DFT results

Formula, Space group, Functional, Directionally averaged hole effective mass (harmonic mean) [m₀]
ordered In0.5Al0.5Sb, P-4m2, vdW-DF-cx, 0.074